{"compound": "In-Ga-Sn compound In12Ga3Sn", "space_group": "Pmmm", "method": "r2SCAN meta-GGA", "mean net atomic charge of In from Bader analysis [e]": 0.05, "mean net atomic charge of Ga from Bader analysis [e]": -0.14, "mean net atomic charge of Sn from Bader analysis [e]": -0.16}
{"compound": "SrAl2O4 (strontium aluminum oxide)", "space_group": "Ama2", "measured": "SrAl2O4 (SOL-A): formation enthalpy -559.4 kcal/mol (298 K)", "method": "MACE-MPA-0 (machine-learned potential)", "ΔEf [eV/atom]": -3.2}
{"compound": "BaAgAuTe2", "space_group": "Cmme", "method": "r²SCAN+rVV10 shifted to the HSE06 gap", "theoretical E_onset − Eg [eV]": 0.36, "photon energy at which the direct absorption coefficient reaches 10 μm⁻¹ [eV]": 2.31, "α at 589 nm (direct transitions only) [per μm]": 6.4, "maximum theoretical PV efficiency for a 0.5-micrometer-thick absorber (direct absorption only) [%]": 21.9}
{"compound": "K3MoS3", "space_group": "C2/m", "method": "r²SCAN+rVV10", "E_above_hull [meV/atom]": 0.0, "crystal binding energy relative to isolated atoms [eV/atom]": 3.75, "mass density [g cm⁻³]": 2.63}
{"compound": "TiP4 (titanium phosphide)", "space_group": "C2/c", "method": "r2SCAN meta-GGA", "relative change in magnetic moment per unit volumetric strain, (dM/M)/(dV/V)": 4.85, "inverse volume compressibility [GPa]": 90.5}
{"compound": "Ca-Pt-Sn compound CaPt3Sn2", "space_group": "P6/mmm", "method": "r2SCAN meta-GGA", "Drude plasma energy ħΩ_p [eV]": 5.45, "RMS Fermi velocity [×10⁵ m/s]": 5.94, "ρλ [×10⁻¹⁶ Ω m²]": 12.5, "smallest intraband plasma frequency [eV]": 3.65, "largest intraband plasma frequency [eV]": 7.91, "best-axis ρλ [×10⁻¹⁶ Ω m²]": 6.90}
{"compound": "Nb-Co-Au compound NbCoAu", "space_group": "Cmcm", "method": "r2SCAN meta-GGA", "Nb-4d N(EF) per eV per Nb atom": 0.80, "Co-3d N(EF) per eV per Co atom": 0.44, "Au-5d N(EF) per eV per Au atom": 0.073}
{"compound": "ordered CsPbAs0.5P0.5", "space_group": "R3m", "system": "superlattice with a 1 + 1 repeat", "method": "WC", "remark": "doubtful: it includes the strain energy of another functional's geometry", "ΔEf [eV/atom]": -0.3}
{"compound": "Cu2C5NH4SBr", "space_group": "Pc", "method": "HSE06 hybrid DFT", "theoretical VBM–CBM gap [eV]": 2.6}
{"compound": "AcSbSe3", "space_group": "P21/c", "method": "r²SCANh", "remark": "without LO-TO splitting", "highest Γ-point phonon frequency [1/cm]": 235}
{"compound": "AgInCr4Se8 (silver indium chromium selenide)", "space_group": "F-43m", "method": "r2SCAN meta-GGA", "per-axis rms displacement of Ag atoms from equilibrium at 0 K [angstrom]": 0.045, "per-axis rms displacement of In atoms from equilibrium at 0 K [angstrom]": 0.039, "per-axis rms displacement of Cr atoms from equilibrium at 0 K [angstrom]": 0.043, "per-axis rms displacement of Se atoms from equilibrium at 0 K [angstrom]": 0.041}
{"compound": "C41H35FeNP2", "space_group": "P1", "method": "r²SCAN+rVV10", "mean net atomic charge of N from Bader analysis [e]": -1.34, "mean net atomic charge of H from Bader analysis [e]": 0.06, "mean net atomic charge of Fe from Bader analysis [e]": 0.64, "mean net atomic charge of C from Bader analysis [e]": -0.12, "mean net atomic charge of P from Bader analysis [e]": 1.78}
{"compound": "Hf4TiN4 (hafnium titanium nitride)", "space_group": "I4/m", "method": "MACE-MPA-0 (machine-learned potential)", "bulk modulus B [GPa]": 229}
{"compound": "Mg-Ir-Al compound MgIr2Al", "space_group": "Fm-3m", "method": "r2SCAN meta-GGA", "theoretical VBM–CBM gap [eV]": 0.0}
{"compound": "Pt-Co compound PtCo3", "space_group": "Imm2", "method": "GGA-PBEsol", "remark": "without LO-TO splitting", "highest Γ-point phonon frequency [1/cm]": 297}
{"compound": "Mg-Ir-Ga compound MgIrGa", "space_group": "P-6m2", "method": "r2SCAN meta-GGA", "interband part of Im ε(ω) at a photon energy of 0.5 eV": 0.72, "interband part of Im ε(ω) at a photon energy of 0.75 eV": 0.36, "interband part of Im ε(ω) at a photon energy of 1 eV": 1.9, "interband part of Im ε(ω) at a photon energy of 1.25 eV": 14, "interband part of Im ε(ω) at a photon energy of 1.5 eV": 17, "interband part of Im ε(ω) at a photon energy of 2 eV": 14}
{"compound": "LaGd2Mg3CdIn2", "space_group": "Amm2", "method": "r2SCAN meta-GGA", "⟨V_Bader⟩(La) [Å3]": 26.3, "⟨V_Bader⟩(Gd) [Å3]": 22.6, "⟨V_Bader⟩(Mg) [Å3]": 10.1, "⟨V_Bader⟩(Cd) [Å3]": 49.2, "⟨V_Bader⟩(In) [Å3]": 44.6}
{"compound": "NaNbS6 (sodium niobium sulfide)", "space_group": "Cc", "method": "r2SCAN meta-GGA", "effective hole mass 12° away from the [10−1] direction [mₑ]": 2.0, "effective hole mass 10° away from the [101] direction [mₑ]": 4.2, "effective hole mass parallel to b [mₑ]": 16}
{"compound": "Hf5Pb", "space_group": "Cmmm", "system": "on the lattice of Nb5Pb", "method": "r2SCAN meta-GGA", "average nearest-neighbor distance ⟨dNN⟩ [angstrom]": 2.855, "Hf-site bond distance averaged over the first neighbor shell [angstrom]": 3.069}
{"compound": "CsTl2WBr8 (cesium thallium tungsten bromide)", "space_group": "P2/m", "method": "r²SCAN+U+rVV10", "cesium electric field gradient (Vzz) [×10²¹ V/m²]": 4.68, "EFG asymmetry parameter η at the Cs site": 0.28, "magnitude of the Cs quadrupole coupling constant [MHz]": 0.388, "maximum cesium nuclear quadrupole resonance (NQR) frequency [MHz]": 0.083, "thallium electric field gradient (Vzz) [×10²¹ V/m²]": -10.5, "EFG asymmetry parameter η at the Tl site": 0.67}
{"compound": "NaCeNiF6 (sodium cerium nickel fluoride)", "space_group": "P-31c", "method": "HSE06 hybrid DFT", "magnitude of the largest Ni magnetic moment within atomic spheres [μB]": 1.76, "magnitude of the largest Ce magnetic moment within atomic spheres [μB]": 0.94}
{"compound": "Ga3As2Se", "space_group": "P-3m1", "method": "DFT-LDA", "remark": "doubtful: it includes the strain energy of another functional's geometry", "ΔEf [eV/atom]": -0.2}
{"compound": "Sb2S2Te", "space_group": "R3m", "method": "LDA (VWN)", "theoretical min. direct gap [eV]": 0.768}
{"compound": "RbMnRhAs2 (rubidium manganese rhodium arsenide)", "space_group": "I-4m2", "method": "r2SCAN meta-GGA", "volume per atom [Å³ per atom]": 23}
{"compound": "Ba-Mg-Au-Ga compound BaMg2AuGa", "space_group": "I4mm", "method": "r2SCAN meta-GGA", "mean net atomic charge of Ba from Bader analysis [e]": 1.22, "mean net atomic charge of Mg from Bader analysis [e]": 1.38, "mean net atomic charge of Au from Bader analysis [e]": -2.12, "mean net atomic charge of Ga from Bader analysis [e]": -1.85}
{"compound": "MgIn2SeSTe2", "space_group": "Pc", "method": "MACE-MPA-0+D3(BJ) (machine-learned potential)", "bulk modulus B [GPa]": 32}
{"compound": "monolayer TiS3 on an AuAl2(111) electrode", "method": "r²SCAN+rVV10", "remark": "the sheet didn't stay whole", "unrelaxed work of adhesion [J/m²]": 1.11, "vertical separation dz at the interface [angstrom]": 2.46, "contact work function [eV]": 4.42, "vacuum level with the sheet relative to that without it [eV]": 0.435}
{"compound": "spinel Y2MgTe4", "method": "r²SCAN+rVV10", "rigidity modulus [GPa]": 14.5, "modulus of elasticity [GPa]": 39.3, "ν": 0.35, "mass density [g cm⁻³]": 4.86, "inverse volume compressibility [GPa]": 44.8, "universal anisotropic index": 0.59}
{"compound": "Ru2SnP (ruthenium tin phosphide)", "space_group": "Pmmn", "method": "r2SCAN meta-GGA", "44 component of the elastic stiffness tensor in Voigt notation [GPa]": 67.2, "55 component of the elastic stiffness tensor in Voigt notation [GPa]": 73.8, "66 component of the elastic stiffness tensor in Voigt notation [GPa]": 112}
{"compound": "Sn3As2S6", "space_group": "P-3", "method": "r²SCAN + spin-orbit coupling", "remark": "The undoped crystal's own electrons and holes change the coefficient by 10 μV/K or more up to 10¹⁸ per cm³ at 600 K and up to 10¹⁹ at 900 K, and the second set's often at heavier doping and lower temperature too. Those values hang on the gap, and on giving electrons and holes the same relaxation time. r2SCAN usually makes a gap too narrow. HSE06 gives these bands a gap of 0.76 eV", "thermopower of the undoped material at 300 K assuming DOS-proportional scattering [μV/K]": 781, "thermopower of the undoped material at 600 K assuming DOS-proportional scattering [μV/K]": 384, "thermopower of the undoped material at 900 K assuming DOS-proportional scattering [μV/K]": 254}
{"compound": "ordered La5Sn1.5Ge1.5", "space_group": "P-62m", "method": "r2SCAN meta-GGA", "n(La 5d) per atom summed over filled states": 2.1, "occupied La 5d band center relative to the Fermi level [eV]": -1.60, "n(La 4f) per atom summed over filled states": 0.1, "occupied La 4f band center relative to the Fermi level [eV]": -1.21, "n(Sn 5s) per atom summed over filled states": 1.3, "occupied Sn 5s band center relative to the Fermi level [eV]": -7.04}
{"compound": "ordered Sr0.25Ca0.75HfO3", "space_group": "Pm", "system": "hydrogen in an interstitial position (H(i)), growth conditions giving the lowest defect formation energy", "method": "r²SCAN with HSE06 band edges", "formation energy for EF in the middle of the band gap [eV]": 0.98}